Calculated properties

With DFT (r2SCAN), we obtain for Al5N2PAs2 (R3m) (R3m order with 10% unlike pairs) a volume of 17 Å³ per atom.
Calculations on MgGa4 (#139) with DFT (r2SCAN) yield a volume of 19 Å³ per atom.
With MACE-MPA-0 (machine-learned potential), we obtain for TaSi (#62) a volume of 15 Å³ per atom.
With DFT (r2SCAN), we obtain for Cu2GaAlS4 (#82) a volume of 18 Å³ per atom.
With DFT (r2SCAN), we obtain for Ba2YZrO6 (#12) a volume of 16 Å³ per atom.
Calculations on Cu2GaAlO4 (P-6m2) with PET-OMAD-S+D3(BJ) (machine-learned potential) yield a volume of 10 Å³ per atom.
Calculations on Sr3GeSe4 (#25) with r2SCAN+rVV10 yield a volume of 29 Å³ per atom.
With SevenNet-l3i5 (machine-learned potential), we obtain for Cs2ZnSn (#63) (remark: doubtful: it relaxed to a cell whose proportions differ from the given one's by over 8%) a volume of 45 Å³ per atom.
Calculations on BaAl4 (#139) with DFT-PBEsol yield a volume of 23 Å³ per atom.
Calculations on LaPd3Au2 (#191) with DFT (r2SCAN) yield a volume of 19 Å³ per atom.
With DFT-PBEsol, we obtain for CrCo2Ru (#119) a volume of 11 Å³ per atom.
Calculations on Y3Pd12Sb (#123) with DFT (r2SCAN) yield a volume of 17 Å³ per atom.